Computed values

| crystal | symmetry | method | cell volume (Z = 1) [Å³] |
|---|---|---|---|
| NaAgCd₄Ga₂Se₈ | #6 | DFT (r2SCAN) | 439.0 |